Computed values

CaIn2 [P6_3/mmc]
functional: HSE06 + spin-orbit coupling
undoped Seebeck coefficient at room temperature: -12 uV/K
undoped Seebeck coefficient at 600 K: -24 uV/K
undoped Seebeck coefficient at 900 K: -33 uV/K

Rb3Ag2PdBr9 [P-3m1]
functional: r2SCAN+rVV10
average Bader charge of Rb: 0.87 e
average Bader charge of Ag: 0.62 e
average Bader charge of Pd: 0.62 e
average Bader charge of Br: -0.50 e

RbPd2Te3 [R-3m]
functional: r2SCAN+rVV10
principal EFG component V_zz at the Rb site: -2.22 ×10²¹ V/m²
Rb-site field-gradient asymmetry parameter: 0.00
magnitude of C_Q(Rb): 7.16 MHz
highest Rb NQR frequency: 3.58 MHz
principal EFG component V_zz at the Te site: -12.0 ×10²¹ V/m²
Te-site field-gradient asymmetry parameter: 0.40

Mg3Ru2In5 [Cm]
functional: r2SCAN
E_f: -0.16 eV atom⁻¹

Zr3N4 [C2/m]
functional: r2SCAN
remark: doubtful
static dielectric constant κ: 50.8
experiment: Zr3N4 (amorphous): static permittivity 36 (film, grown by atomic layer deposition)

Sc3HgS [Pnma], (103) surface
functional: r2SCAN+rVV10
surface energy per unit area: 1.41 J m-2

EuTiV2O8 [C2]
functional: r2SCAN
magnitude of C_Q(Ti): 15.6 MHz
highest Ti NQR frequency: 3.11 MHz
principal EFG component V_zz at the V site: 0.99 ×10²¹ V/m²
V-site field-gradient asymmetry parameter: 0.66
magnitude of C_Q(V): 1.25 MHz
highest V NQR frequency: 0.255 MHz

SrZrP2 [R-3m]
functional: r2SCAN
ħω_p (intraband, unscreened): 1.76 eV
minimum unscreened plasma energy over polarizations: 1.50 eV
ħω of the lowest plasmon: 15.95 eV
solar absorptivity of the opaque material: 59 %
visible light transmittance of a 10 nm film: 42 %
width of the photon-energy range with hyperbolic dispersion: 0.00 eV

NaAlSTe [I2_12_12_1]
functional: PBEsol
Debye temperature derived from elastic moduli: 209.1 K

CrSiTe3 [R-3], at 300 K
functional: r2SCAN+rVV10
grain-interior phonon thermal conductivity parallel to a at 100 nm grain size: 7.7 W/(m·K)
lattice thermal conductivity along the b axis within a single 100 nm grain: 7.7 W/(m·K)
intragrain lattice thermal conductivity along c for a grain size of 100 nm: 0.72 W/(m·K)

Ni4Au [R-3m], at 8 GPa
functional: PBEsol
net spin moment: 0.47 μB/atom

Li2CrSnF6 [P1]
functional: r2SCAN+U shifted to the HSE06 gap
E_onset (direct absorption, α = 1/μm): 4.09 eV
calculated E_onset − E_g: 0.08 eV
E_onset (direct absorption, α = 10/μm): 5.83 eV
direct-transition absorption coefficient α(589 nm): 0.00 per μm
limiting efficiency of a 0.5-micrometre-thick solar cell based on the direct absorption spectrum: 0.0 %